Calculated properties

[PBEsol+D3(BJ)] ordered MgSe0.625S0.375 in #139 (remark: doubtful: it includes the strain energy of another functional's geometry): energy of mixing from MgS and MgSe in the Fm-3m structure = 17.77 meV/atom
[r2SCAN+rVV10] amorphous Al0.5Si0.5O1.75 (remark: a learned potential made the glass): Cahill-Pohl minimum thermal conductivity at 300 K = 1.2 W/(m K), Cahill-Pohl minimum thermal conductivity at high temperature = 1.4 W/(m K), longitudinal speed of sound = 6.40 km/s, transverse speed of sound = 3.67 km/s
[r2SCAN meta-GGA] Sc-Au-Al compound Sc5Au4Al in #123: shear modulus = 38.4 GPa, Young's modulus = 103 GPa, Poisson ratio = 0.34, density = 8.90 g/cm³, hydrostatic bulk modulus = 107 GPa, universal anisotropy index = 1.4
[DFT (PBEsol)] Zr2CN in #51: formation energy = -1.33 eV per atom
[DFT-LDA] Pb2CdSnTe4 (lead cadmium tin telluride) in #160, neutral lead-on-tellurium antisite (Pb_{Te}) (next to 3 Pb and 3 Sn), vs. pure elements, 32 atoms/cell (remark: doubtful: it includes the strain energy of another functional's geometry): formation energy = 1.66 eV
[HSE06 hybrid DFT] LiClO4·3H2O in #186: calculated least direct gap = 7.75 eV, calculated band gap with spin-orbit coupling = 7.75 eV
[r2SCAN meta-GGA] Hf-Pd-Cu-Zn compound Hf3Pd2CuZn3 in #189: interband ε2 (0.5 eV) = 60, interband ε2 (0.75 eV) = 42, interband ε2 (1 eV) = 30, interband ε2 (1.25 eV) = 25, interband ε2 (1.5 eV) = 28, interband ε2 (2 eV) = 23
[r2SCAN meta-GGA] Y-Ni-Al compound Y3NiAl3 in #2: density of states within about 0.4 eV of the Fermi level = 0.795 states/eV per atom